DFT results

compound & symmetry & functional & result \\
\hline
CaLuF$_5$ & C2/c & r²SCAN & m$_h$* at 19° from [101] 11 m_e; m$_h$* at 3° from [10$\bar{1}$] 37 m_e \\
Cs$_4$AuH$_2$Cl & P2/m & r²SCAN+rVV10 & m$_h$* along b 0.63 m_e; hole effective mass at 14° from the c axis 0.76 m_e; m$_h$ at 14° to the (100) plane normal 0.86 m_e \\
Li(NH$_3$)Cl (lithium chloride monoammoniate) & Cmc2$_1$ & r²SCAN+rVV10 & c-axis hole effective mass 1.6 m_e; m$_h$* along b 2.0 m_e; hole effective mass along a 5.7 m_e \\
Y3NS3 & Pnma & r²SCAN & c-axis hole effective mass 0.83 m_e; hole effective mass along a 2.2 m_e; m$_h$* along b 2.3 m_e \\
KTlB$_2$Br$_8$ & R$\bar{3}$ & r²SCAN+rVV10 & ab-plane hole mass 7.2 m_e; c-axis hole effective mass 3.6 m_e \\
Ba$_2$SrBi$_6$Ta$_6$O$_{27}$ & Immm & r²SCAN & m$_h$* along b 1.8 m_e; hole effective mass along a 3.3 m_e \\
K2UGeS4 & P2/m & r²SCAN+rVV10 & m$_h$* along b 0.64 m_e \\
Na$_2$PbUSe$_4$ & P2/m & r²SCAN+rVV10 & m$_h$* along b 0.71 m_e \\
UBa3TlS6 & R-3c, no. 167 & r²SCAN+rVV10 & ab-plane hole mass 14 m_e; c-axis hole effective mass 1.2 m_e \\
CsNaHgF$_6$ & P312 & r²SCAN & ab-plane hole mass 44 m_e \\
BiScF$_6$ & R$\bar{3}$ & r²SCAN & ab-plane hole mass 1.3 m_e; c-axis hole effective mass 1.6 m_e \\
Bi$_5$O$_7$I & Ibca & r²SCAN+rVV10 & hole effective mass along a 1.4 m_e; m$_h$* along b 1.5 m_e; c-axis hole effective mass 2.6 m_e \\
Ca2CrWO6 & P-1 & r²SCAN+U & m$_h$* at 22° from [1$\bar{1}$0] 2.1 m_e; m$_h$* at 22° from [011] 3.1 m_e \\
Cs$_3$LaTm$_2$Te$_6$ & C2/m & r²SCAN+rVV10 & hole effective mass along a 0.44 m_e; m$_h$* along b 0.45 m_e; out-of-plane hole effective mass (⊥ ab) 3.0 m_e \\
Pb3O2Br2 & Pnma & r²SCAN+rVV10 & m$_h$* along b 1.9 m_e; hole effective mass along a 5.2 m_e; c-axis hole effective mass 6.8 m_e \\
KCu$_2$Mg$_2$V$_3$O$_{12}$ & C2/c & r²SCAN & c-axis hole effective mass 2.4 m_e \\
MgTiO$_3$ (magnesium titanate) & I4/mcm & r²SCAN & ab-plane hole mass 0.60 m_e \\
Ba4PuN5 & I4 & r²SCAN & ab-plane hole mass 0.88 m_e; c-axis hole effective mass 1.9 m_e \\
C$_6$H$_{10}$N$_3$O$_6$PZn & P$\bar{1}$ & r²SCAN+rVV10 & m$_h$* at 2° from [10$\bar{1}$] 9.3 m_e; m* of holes at 22° from the a-axis 41 m_e \\
RbLiCoO$_3$ & Cmcm & r²SCAN+U & c-axis hole effective mass 6.9 m_e; hole effective mass along a 7.9 m_e; m$_h$* along b 13 m_e \\
PbAlAtO$_6$ & P312 & r²SCAN & ab-plane hole mass 0.98 m_e; c-axis hole effective mass 0.49 m_e \\
TlCuZrSeS$_2$ & Cmcm & r²SCAN & hole effective mass along a 0.27 m_e; c-axis hole effective mass 0.68 m_e; m$_h$* along b 28 m_e \\
KAuS$_5$ & Ibam & r²SCAN & m$_h$* along b 2.2 m_e; c-axis hole effective mass 3.2 m_e; hole effective mass along a 3.3 m_e \\
SrBi$_{15}$Ti$_{12}$O$_{48}$ & P1 & r²SCAN & hole effective mass m$_h$* at 2° from [010] 1.4 m_e; m* of holes at 3° from the a-axis 4.9 m_e \\
KTbCr$_2$O$_8$ & P2$_1$2$_1$2$_1$ & r²SCAN & hole effective mass along a 15 m_e; m$_h$* along b 18 m_e; c-axis hole effective mass 34 m_e \\
ThPaV2O8 & I-4 & r²SCAN+U & ab-plane hole mass 11 m_e; c-axis hole effective mass 20 m_e \\
C$_8$H$_{11}$N$_3$O$_4$ & P2$_1$ & r²SCAN+rVV10 & m$_h$* along b 14 m_e; m$_h$* at 11° from [101] 26 m_e; m$_h$* at 2° from [10$\bar{1}$] 45 m_e \\
AlSiAsSe & P3m1 & r²SCAN+rVV10 & ab-plane hole mass 1.8 m_e; c-axis hole effective mass 0.17 m_e \\
Na$_2$Li$_8$U$_{11}$W$_2$O$_{44}$ & P$\bar{1}$ & r²SCAN & m* of holes at 2° from the a-axis 3.9 m_e; effective mass of holes at 11° to the ab-plane normal 7.0 m_e \\
BaSeF6 & R-3m & r²SCAN & ab-plane hole mass 2.8 m_e; c-axis hole effective mass 31 m_e \\
AcHgH2F8 & P-1 & r²SCAN & m$_h$* at 9° from [110] 3.6 m_e; m$_h$* at 8° from [1$\bar{1}$0] 15 m_e \\
NaPaGeO$_5$ & C2/c & r²SCAN & hole effective mass at 4° from the c axis 1.0 m_e; m$_h$* along b 3.7 m_e; m$_h$ at 4° to the (100) plane normal 21 m_e \\